First-principles data

With r2SCAN+rVV10, we obtain for orthorhombic K₂Mn₄GeTe₃ [Amm2, no. 38] a maximum local moment m_max of 4.02 μ_B, a saturation magnetisation μ_0M_s of 0.00 T and a magnetic energy difference ΔE = E_other − EFM (lowest-energy other order) of -358 meV per magnetic atom.